| compound | space group | method | result |
|---|---|---|---|
| Pd2AuIn | Pmma | DFT-r2SCAN | product of resistivity and electron mean free path along the least favourable axis 20.3 ×10⁻¹⁶ Ω m² |
| Mg2Zn3Ge | R-3m | DFT-r2SCAN | product of resistivity and electron mean free path along the least favourable axis 13.2 ×10⁻¹⁶ Ω m² |
| Mo4FeB3 | I4/mcm | DFT-r2SCAN | product of resistivity and electron mean free path along the least favourable axis 18.5 ×10⁻¹⁶ Ω m² |
| Ti5Co4Ir | P4/mmm | DFT-r2SCAN | product of resistivity and electron mean free path along the least favourable axis 51.2 ×10⁻¹⁶ Ω m² |
| Mg5Ga2Al | P63/mmc | DFT-r2SCAN | product of resistivity and electron mean free path along the least favourable axis 28.1 ×10⁻¹⁶ Ω m² |
| La4Sb2PTe | P2/m | r²SCAN+rVV10 | product of resistivity and electron mean free path along the least favourable axis 35.4 ×10⁻¹⁶ Ω m² |
| ReMnIr6 | P4/mmm | DFT-r2SCAN | product of resistivity and electron mean free path along the least favourable axis 27.4 ×10⁻¹⁶ Ω m² |
| Mn2FeGe3 | Cmmm | DFT-r2SCAN | product of resistivity and electron mean free path along the least favourable axis 38.5 ×10⁻¹⁶ Ω m²; current spin polarization 54 % |
| YNiZnGe2 | I-4m2 | DFT-r2SCAN | product of resistivity and electron mean free path along the least favourable axis 24.4 ×10⁻¹⁶ Ω m² |
| ScIr4Zn8 | I4/mmm | DFT-r2SCAN | product of resistivity and electron mean free path along the least favourable axis 15.7 ×10⁻¹⁶ Ω m² |
| MoPd9Zn2 | P4/mmm | DFT-r2SCAN | product of resistivity and electron mean free path along the least favourable axis 29.4 ×10⁻¹⁶ Ω m² |
| SrLa5Mg6 | Immm | DFT-r2SCAN | product of resistivity and electron mean free path along the least favourable axis 30.5 ×10⁻¹⁶ Ω m²; current spin polarization -4 % |
| D019 Mg3Sn | - | DFT-r2SCAN | product of resistivity and electron mean free path along the least favourable axis 12.7 ×10⁻¹⁶ Ω m² |
| YTi2Pt9 | P4/mmm | DFT-r2SCAN | product of resistivity and electron mean free path along the least favourable axis 33.7 ×10⁻¹⁶ Ω m² |
| RuV3S6 | P6_322 | DFT-r2SCAN | product of resistivity and electron mean free path along the least favourable axis 234 ×10⁻¹⁶ Ω m² |
| La7Bi2SbN2 | I4/mmm | r²SCAN+rVV10 | product of resistivity and electron mean free path along the least favourable axis 101 ×10⁻¹⁶ Ω m² |